Calculated properties

Calculations on tetragonal Bi₂IrSc₄ in I4/mcm with r²SCAN yield a site moments (Sc) of 0.13 μB and a site moments (Ir) of -0.06 μB.
With r²SCAN, we obtain for orthorhombic VIrNiS₄ in Imma a site moments (Ni) of -0.97 μB and a site moments (V) of 1.57 μB.
Calculations on triclinic AgCrP₂O₈ in P-1 with r²SCAN+U yield a site moments (Ag) of -0.42 μB and a site moments (Cr) of 1.76 μB.
With r²SCAN+U, we obtain for orthorhombic CoAcSrO₄ in Ama2 a site moments (Co) of 2.02 μB.
With r²SCAN+rVV10, we obtain for monoclinic CrCuRbTe₂S in P2₁/m a site moments (Cr) of 2.79 μB and a site moments (S) of -0.12 μB.
Calculations on Sc2Rh2O7 in Fd-3m with r²SCAN yield a site moments (Rh) of 0.55 μB.
Calculations on trigonal VZnLiF₆ in P321 with r²SCAN+U yield a site moments (V) of 1.53 μB.
Calculations on Fr2NaMgF6 in Fm-3m with r²SCAN yield a site moments (Fr) of 0.08 μB and a site moments (F) of 0.14 μB.
Calculations on TlSrCrF6 in Imma with r²SCAN+U yield a site moments (Cr) of 2.39 μB.
With r²SCAN, we obtain for Cm(CO3)2 in Cc a site moments (Cm) of 6.37 μB.
With r²SCAN+U, we obtain for rhombohedral Rh₃NiNa₂F₁₂ in R-3m a site moments (Ni) of 1.75 μB and a site moments (Rh) of -0.24 μB.
With r²SCAN+rVV10, we obtain for monoclinic InAgBa₄I₂ in P2/m a site moments (Ag) of 0.05 μB.